Zr₄IrRh₂Co (Pm) was studied in r²SCAN, where its cell volume V (8 atoms) equals 141.5 Å³.

CsRbMgSe₂ (I-4m2) was studied in r2SCAN+rVV10, where its unit cell volume (Z = 2) equals 366.5 Å³.

Ti₂PtCuAl₂ (P-6m2) was studied in TM, where its volume of the conventional unit cell (Z = 1) equals 88.55 Å³.

Within PBE, CoNi2As3 (Cmc21) is found to have a unit-cell volume (Z = 4) of 339.8 Å³.

wurtzite LiF was studied in r²SCAN, where its unit cell volume (Z = 2) equals 39.20 Å³.

Cd₆Se₃TeS₂ (P2) was studied in r²SCAN, where its cell volume V equals 304.5 Å³, its number of formula units Z equals 1 and its volume per atom equals 25.38 Å³.

Within HSE12s, MnIr2Sn4 (R-3m) (remark: not the ground state; doubtful: it relaxed to a cell whose proportions differ from the given one's by over 8%) is found to have a volume of the unit cell (hexagonal axes) of 420.5 Å³ and a number of atoms in the cell of 21.

Within PET-OMAD-S (machine-learned potential), AuInTe₂ (P-4m2) is found to have a cell volume V of 131.6 Å³ and a number of atoms in the cell of 4.

NaBa₅Ir₄O₁₈ (P1) was studied in r²SCAN, where its unit-cell volume equals 406.6 Å³ and its number of atoms in the cell equals 28.

Within r2SCAN+U, MgCo₂Mn₂O₈ (Imm2) is found to have a unit cell volume of 264.7 Å³, a number of formula units Z of 2 and a volume per atom of 10.18 Å³.

Within HSE06+D3, CdGa4P4S (R3m) is found to have a volume of the conventional unit cell (hexagonal axes) of 616.2 Å³ and a number of formula units Z of 3.

Within r²SCAN, MgCd2Sn2Se5 (R-3m) is found to have a unit cell volume (hexagonal axes) of 727.1 Å³ and a number of formula units Z of 3.